Crystal & Symmetry & Method & Result \\
\hline
CsSrClI2 & P4/mmm & MACE-MPA-0 (machine-learned potential) & conventional cell volume 241.1 Å³; number of atoms in the cell 5 \\
BaTaN2 & P4/nmm & r²SCAN & unit cell volume (Z = 2) 137.8 Å³ \\
SiTe3 & P21/c & r2SCAN+rVV10 & unit cell volume 591.4 Å³; number of atoms in the cell 16; volume per atom 36.96 Å³ \\
Na2Pb2S3 & C2/m & HSE06 & conventional cell volume (14 atoms) 404.9 Å³ \\
Ba2Pt3 & Cmce & PET-OMAD-S (machine-learned potential) & volume of the conventional unit cell (20 atoms) 490.1 Å³; volume per atom 24.51 Å³ \\
Hf2TaSi2Ge & Cmmm & HSE06 & unit cell volume (Z = 2) 206.5 Å³ \\
SrFe2AsN & Cmcm & r²SCAN & volume of the conventional unit cell (20 atoms) 311.2 Å³; volume per atom 15.56 Å³ \\
In2SSe2 & Cc & optB88-vdW & unit cell volume 587.8 Å³; number of atoms in the cell 20 \\
Co2GaAs & P21 & r²SCAN & unit cell volume (8 atoms) 101.0 Å³ \\
calcium triphosphide & C2/m & r²SCAN & unit cell volume 653.1 Å³; number of atoms in the cell 32 \\
Y2Ta3Si4 & Pnma & r²SCAN & unit cell volume (36 atoms) 641.9 Å³ \\
Ra4FeO5 & Cmcm & r2SCAN+U & volume of the unit cell (Z = 4) 860.8 Å³; volume per atom 21.52 Å³ \\
Pb4SnS5 & R-3m & PET-MAD-S 1.6 (machine-learned potential) & volume of the conventional unit cell (hexagonal axes, 30 atoms) 791.6 Å³; volume per atom 26.39 Å³ \\
MoZn7 & Fm-3m & PET-OMat-S (machine-learned potential) & unit-cell volume 479.2 Å³; number of formula units Z 4 \\
CeNi2Sb2 & P4/nmm & r²SCAN & unit cell volume 198.8 Å³; number of formula units Z 2 \\
In2GaP3 & I-4m2 & PBEsol+D3 & volume of the unit cell 282.2 Å³; number of formula units Z 2 \\
CaNiSi2 & P63/mmc & GGA-PBEsol & volume of the unit cell 134.6 Å³; number of atoms in the cell 8 \\
LiMgPtPb & F-43m & MACE-MPA-0 (machine-learned potential) & unit cell volume (Z = 4) 290.4 Å³; volume per atom 18.15 Å³ \\
Bi2FeF8 & C2/m & r2SCAN+U+rVV10 & conventional cell volume (22 atoms) 261.4 Å³; volume per atom 11.88 Å³ \\
Be6CH4Cl12 & I-43m & r2SCAN+D3 & volume of the conventional unit cell 906.7 Å³; number of formula units Z 2 \\
Na2PtH6 & Fm-3m & r²SCAN & unit-cell volume 381.6 Å³; number of atoms in the cell 36 \\
La2Br4ICl & Amm2 & r²SCAN & cell volume V 541.2 Å³; number of atoms in the cell 16 \\
Li4Pa3S8 & C2 & r²SCAN & volume of the unit cell 722.7 Å³; number of atoms in the cell 30; volume per atom 24.09 Å³ \\
HgCd7S6Se2 & Cm & Stillinger-Weber (force field) & cell volume 818.0 Å³; number of atoms in the cell 32 \\